DFT results

formula & space group & theory & result \\
\hline
hexagonal AuEuP & P63/mmc & r²SCAN & Eu-projected spin moment magnitude from a calculation with spin-orbit coupling 6.80 Bohr magnetons; total spin mag. moment incl. SO coupling 6.99 μB per formula unit \\
monoclinic Np2Pa2S7 & Cm & r²SCAN & Pa-projected spin moment magnitude from a calculation with spin-orbit coupling 0.65 Bohr magnetons; Np-projected spin moment magnitude from a calculation with spin-orbit coupling 3.45 Bohr magnetons \\